First-principles data

Task: estimate the B3LYP result for orthorhombic Re$_{2}$P in Pnma.
Answer: cell volume V 168.6 Å³ and number of atoms in the cell 12

Q: What does LDA give for tetragonal SnF$_{2}$ in P4$_{2}$/mnm?
A: The cell volume V is 106.9 Å³, the number of atoms in the cell is 6 and the volume per atom is 17.82 Å³.

Task: estimate the GGA-PBEsol result for rhodochrosite (manganous carbonate).
Answer: cell volume V (hexagonal axes) 300.1 Å³ and number of formula units Z 6

Task: estimate the HSE06 result for tetragonal ZnPd$_{2}$Co in P4mm (remark: doubtful).
Answer: cell volume V (4 atoms) 57.32 Å³